First-principles data

tetragonal LiCuNiF$_6$ (P4$_2$nm) by HSE06 hybrid DFT -> largest absolute integrated magnetization in any Ni atomic sphere 1.71 Bohr magnetons, largest absolute integrated magnetization in any Cu atomic sphere 1.28 Bohr magnetons
Rb2UZr2Se6 (C2/m) by r2SCAN+rVV10 -> calculated band gap with SOC 0.00 eV
NbPt$_2$/β-Ga$_2$O$_3$ (-201) interface by r2SCAN meta-GGA -> interfacial energy 1.52 J/m²
orthorhombic Co$_2$SbAs (Pmma) by r2SCAN meta-GGA -> n(Co 3d) per atom summed over filled states 8.0, centre of gravity of the occupied Co 3d states with respect to the Fermi energy -1.82 eV, n(Sb 5s) per atom summed over filled states 1.6, centre of gravity of the occupied Sb 5s states with respect to the Fermi energy -10.12 eV, n(Sb 5p) per atom summed over filled states 3.3, centre of gravity of the occupied Sb 5p states with respect to the Fermi energy -4.15 eV